Simulation summary

r²SCAN predicts that the Rh2UO6 (110) surface (space group P4_2/mnm, No. 136) has an E_vac − E_VBM of 5.56 eV.
HSE06 gives the (01-12) surface of Mg3WO6 (space group R-3) (ending in MgO2 over Mg, from the bulk band edges) an E_vac − E_VBM of 7.05 eV.
HSE06+D3 predicts that an isolated sheet of AgHS (space group Aem2, No. 39) (thickness 1 layer) has an E_vac − E_VBM of 6.18 eV.
r²SCAN+rVV10 gives the CaIn2As2 (0001) surface (space group R-3m, No. 166) (In termination above As, from the bulk band edges) an E_vac − E_VBM of 4.16 eV.
PBEsol gives the hexagonal gadolinium(III) oxide (11-20) surface (space group P-3m1, No. 164) (3.7 Å thick layer) an E_vac − E_VBM of 4.32 eV.
r²SCAN+rVV10 gives the C13H10CdFNO5 (001) surface (space group P-1, No. 2) (H termination above CHF, 2 C and 2 C, from the bulk band edges) an E_vac − E_VBM of 6.21 eV.
HSE06 predicts that the (101) surface of C3H8Cl5N2NaO2Os (space group P-1) (ending in H over O, from the bulk band edges) has an E_vac − E_VBM of 6.45 eV.
r²SCAN gives the (10-14) surface of YZnPO (space group R-3m) (ending in ZnO over P, from the bulk band edges) an E_vac − E_VBM of 4.25 eV.
r²SCAN+U gives the (11-1) surface of Ni3Mo2O8(TeO3) (space group C2/m) (ending in O over O and O, from the bulk band edges) an E_vac − E_VBM of 7.41 eV.
HSE06 predicts that the Zn3BeTe4 (110) surface (space group P-43m, No. 215) (ZnBeTe2 termination above Te, from the bulk band edges) has an E_vac − E_VBM of 5.69 eV.
r²SCAN+D4 predicts that the (100) surface of gamma-TeO2 (space group P212121) (6.4 Å film) has an E_vac − E_VBM of 6.64 eV.
HSE06 gives the (11-2) surface of YScGeO5 (space group C2/c) (ending in O over O and O, from the bulk band edges) an E_vac − E_VBM of 7.55 eV.
HSE06 predicts that the (110) surface of CaZnO2 (space group Pna21) (ending in O over Zn, O and Ca, from the bulk band edges) has an E_vac − E_VBM of 5.78 eV.
HSE06 gives the MnBiS2Br (100) surface (space group C2/m, No. 12) (6.2 Å thick layer) (remark: not the ground state) an E_vac − E_VBM of 4.98 eV.
TASK gives the (110) surface of Li2CaI4 (space group C2/m) (17.3 Å film) an E_vac − E_VBM of 6.91 eV.
HSE06 gives the InPS4 (112) surface (space group I-4, No. 82) (S termination above 2 S, from the bulk band edges) an E_vac − E_VBM of 7.74 eV.
r²SCAN predicts that a (110) slab of zinc diphosphide (ZnP2) (space group Pna2_1, No. 33) (Zn termination above ZnP2, from the bulk band edges) has an E_vac − E_VBM of 5.17 eV.
r²SCAN gives the orthorhombic perovskite strontium metaplumbate (010) surface (SrO termination above O, from the bulk band edges) an E_vac − E_VBM of 4.58 eV.
r²SCAN gives the (100) surface of Ta9NbO25 (space group I-4) (ending in half a plane of O over TaO, from the bulk band edges) an E_vac − E_VBM of 7.74 eV.
HSE06 gives the (110) surface of NiO2F (space group C2221) (11.9 Å film) (remark: doubtful) an E_vac − E_VBM of 6.08 eV.
r²SCAN gives the (110) surface of Cu2ZnSiTe2Se2 (space group C2) (ending in half a plane of Zn over Te, from the bulk band edges) an E_vac − E_VBM of 4.47 eV.
HSE06 gives the (103) surface of Cu2MgSnTe4 (space group I-4) (ending in Te over Cu, from the bulk band edges) an E_vac − E_VBM of 5.59 eV.
PBEsol predicts that the (100) surface of Fr2RbNbTe4 (space group I-42m) (13.8 Å film) (remark: doubtful: the cells may differ in a second way, such as a distortion that only some of them made, so their differences needn't come from the stated change) has an E_vac − E_VBM of 4.86 eV.
HSE06 gives a (11-2) slab of manganese thiophosphate (MnPS3) (space group C2/m, No. 12) (S (out of PS) termination above S, Mn, P (out of PS) and S, from the bulk band edges) an E_vac − E_VBM of 6.45 eV.
HSE06 gives the ordered CaZr0.5Ti0.5GeO5 (10-1) surface (space group P-1, No. 2) (O termination above Ti, from the bulk band edges) an E_vac − E_VBM of 7.89 eV.
LDA gives the SrMgSe2 (10-10) surface (space group R-3m, No. 166) (9.5 Å thick layer) (remark: doubtful: the cells may differ in a second way, such as a distortion that only some of them made, so their differences needn't come from the stated change) an E_vac − E_VBM of 4.60 eV.
HSE06 predicts that the Al4GeO8 (001) surface (space group C2/m, No. 12) (O termination above Al, from the bulk band edges) has an E_vac − E_VBM of 9.24 eV.
HSE06 gives an isolated sheet of Sn4PtS3Se7 (space group Cm, No. 8) (2L) (remark: doubtful) an E_vac − E_VBM of 6.53 eV.
HSE06 predicts that the (100) surface of SrCa(CO3)2 (space group Pmc21) (ending in O over CaCO, from the bulk band edges) has an E_vac − E_VBM of 7.82 eV.
r²SCAN predicts that the ordered Mg0.75Hg0.25S (100) surface (space group Pmn2_1, No. 31) (MgHgS2 termination above Mg2S2, from the bulk band edges) has an E_vac − E_VBM of 6.68 eV.
r²SCAN gives a (100) slab of caesium auride (CsAu) (space group Fm-3m, No. 225) an E_vac − E_VBM of 4.71 eV. As measured, CsAu (Pm-3m) has a surface ionisation energy of 4 eV (photoemission threshold).
r²SCAN gives a (001) slab of danburite (CaSi2B2O8) (Si2O2 termination above O, from the bulk band edges) an E_vac − E_VBM of 7.88 eV.